Calculated properties

Calculations on CsPdO$_{6}$Br (space group P312, trigonal) with SevenNet-l3i5 (machine-learned potential) yield a unit cell volume of 157.3 Å³ and a number of atoms in the cell of 9.

With PBE, we obtain for tetragonal WO$_{3}$ (space group P4/ncc, tetragonal) a unit cell volume (Z = 4) of 227.4 Å³ and a volume per atom of 14.21 Å³.

With SevenNet-0 (machine-learned potential), we obtain for KScTi$_{2}$O$_{6}$ (space group I-42m, tetragonal) a unit cell volume (Z = 2) of 225.1 Å³ and a volume per atom of 11.25 Å³.

Calculations on K$_{2}$PbBiSb (space group Ima2, orthorhombic) with HISS yield a cell volume V (Z = 4) of 862.3 Å³.